When BaLa2Cu [P-3m1] is calculated with PBEsol, the cell volume V (4 atoms) is 143.5 Å³.
We ran LDA on A15 V3Ge [Pm-3n] and found that its unit cell volume (8 atoms) is 101.5 Å³.
When gamma-TiCu is calculated with PET-OMAD-S (machine-learned potential), the conventional cell volume (4 atoms) is 55.27 Å³ and the volume per atom is 13.82 Å³.
When Ti2MoGeSi5 [C2, #5] is calculated with r²SCAN, the unit cell volume (Z = 2) is 251.9 Å³ and the volume per atom is 14.00 Å³.
We ran r2SCAN+D3 on Si2IBr4 [P-1, #2] and found that its unit cell volume is 499.1 Å³, its number of atoms in the cell is 14 and its volume per atom is 35.65 Å³.
We ran r²SCAN on Ti3NbCo4 intermetallic [R-3m, #166] (remark: doubtful) and found that its cell volume V (hexagonal axes) is 327.8 Å³, its number of formula units Z is 3 and its volume per atom is 13.66 Å³.
We ran PET-OMAD-S (machine-learned potential) on Cu2ZnTiS4 [Pmn21] and found that its unit cell volume (Z = 2) is 293.6 Å³ and its volume per atom is 18.35 Å³.
When FeCo2Ni2 intermetallic [C2/m, #12] is calculated with MACE-MPA-0 (machine-learned potential), the volume of the unit cell (10 atoms) is 111.3 Å³.
When Dy4Ni3Bi8 intermetallic [P-4m2, #115] is calculated with PBE, the volume of the unit cell is 385.2 Å³ and the number of formula units Z is 1.
We ran PBEsol+U on GaSbO4 [P2/c, #13] and found that its unit cell volume is 127.8 Å³, its number of formula units Z is 2 and its volume per atom is 10.65 Å³.
We ran r2SCAN+U+rVV10 on Cs2MnPdBr6 (cesium manganese palladium bromide) [Fm-3m, #225] and found that its unit-cell volume is 1202 Å³, its number of atoms in the cell is 40 and its volume per atom is 30.04 Å³.
When CaZr(BO3)2 [P63/m] is calculated with r²SCAN, the conventional cell volume (20 atoms) is 230.0 Å³ and the volume per atom is 11.50 Å³.
When HfZrNbN3 (hafnium zirconium niobium nitride) [P3m1, #156] is calculated with PET-MAD-S 1.6 (machine-learned potential), the unit cell volume (6 atoms) is 69.41 Å³.
When In2AsP [P4/nmm, #129] is calculated with PET-OMAD-S (machine-learned potential), the conventional cell volume is 171.8 Å³ and the number of atoms in the cell is 8.
We ran PBE+D3 on cubic BaF2 and found that its unit cell volume (Z = 4) is 239.0 Å³.
When ScGe2SbSeS4 [Cm, #8] is calculated with HSE12+SOC, the cell volume (Z = 2) is 438.6 Å³ and the volume per atom is 24.37 Å³.